Calculated properties

According to r2SCAN+rVV10, As2 Pd1 Se6 Tl2 (P-3) has an energy of formation of -0.28 eV per atom.
At the r2SCAN meta-GGA level, trirutile CrTa2O6 (P4_2/mnm) shows a sizes of spin moments (with spin-orbit coupling, Cr) of 2.47 μB.
According to r2SCAN meta-GGA, europium fluorochloride (EuClF) (P4/nmm) has a site moments (Eu) of 6.82 μB.
According to DD-RSH-CAM, H(i) in hafnium titanate (HfTiO4) (P-1) (remark: further charges may be stable) has a transition level above valence band (+1/0) of 3.95 eV.
At the r2SCAN shifted to the HSE06 gap level, Cu2 Ga1 O7 Sm1 Sr2 (Ima2) shows a refractive index at long wavelengths of 2.12, an electronic permittivity of 4.48, a refractive index at 589 nm of 2.24, a birefringence at long wavelengths of 0.310, a birefringence at 589 nm of 0.439 and a Abbe number of 9.6.
At the r2SCAN with HSE06 band edges level, B(Ge) in Ga1 Ge1 N1 Sr2 (P2_1/m) (under the most favorable growth conditions for the defect) (remark: further charges may be stable) shows a formation energy with Fermi level in mid gap of 3.74 eV.
At the r2SCAN+U level, zincochromite (zinc chromite) shows a lattice constant a of 8.330 Å. As measured, it has a = 8.327 Å (spinel, X-ray diffraction).
At the r2SCAN with HSE06 band edges level, V(As) in As2 Mg1 O8 Zn2 (P2_1/c) shows a transition level above valence band (0/-1) of 2.60 eV, a transition level below conduction band (0/-1) of 2.29 eV, a transition level above valence band (-1/-2) of 2.79 eV, a transition level below conduction band (-1/-2) of 2.10 eV, a transition level above valence band (-2/-3) of 3.88 eV and a transition level below conduction band (-2/-3) of 1.01 eV.
According to r2SCAN meta-GGA, WPd5Au4 (P4/mmm) has a resistivity times mean free path along worst axis of 24.1 ×10⁻¹⁶ Ω m².
At the r2SCAN+rVV10 level, Cs3LaNd2Se6 (C2/m) shows a distance to the next valence band of 0.00 eV.
At the HSE06 hybrid DFT level, Si(Al) in Al1 Li1 O6 Si2 (C2/c) shows a transition level above valence band (+1/-1) of 6.09 eV and a transition level below conduction band (+1/-1) of 1.45 eV.
At the r2SCAN+rVV10 with HSE06 band edges level, Au(111)/SiO2(0001) (quartz type) shows an electron barrier of 3.08 eV. Experimentally, Au on SiO2 (amorphous) has a Schottky barrier for electrons of 4.1 eV (typical value).
According to r2SCAN meta-GGA, Li5 Nb6 O18 (P1) has an energy of formation of -2.71 eV per atom.
According to r2SCAN+rVV10, a-Ga–Sb–Te (22 at.% Ga, 6 at.% Sb and 72 at.% Te) (remark: a learned potential made the glass) has a density of 5.490 g/cm³, a Young's modulus of 22.189 GPa, a mean coordination of 2.850, a mean bond length of 2.736 Å and a formation energy of -0.135 eV/atom.
According to r2SCAN with HSE06 band edges, Al(Si) in fresnoite (Ba2TiSi2O8) has a transition level above valence band (+1/0) of 1.07 eV, a transition level below conduction band (+1/0) of 4.78 eV, a transition level above valence band (0/-1) of 1.24 eV and a transition level below conduction band (0/-1) of 4.61 eV.
According to HSE06 hybrid DFT, Co on Zn's site in ZnSc2O4 (Fd-3m) has a transition level above valence band (+2/+1) of 0.16 eV, a transition level below conduction band (+2/+1) of 4.72 eV, a transition level above valence band (+1/0) of 1.32 eV and a transition level below conduction band (+1/0) of 3.56 eV.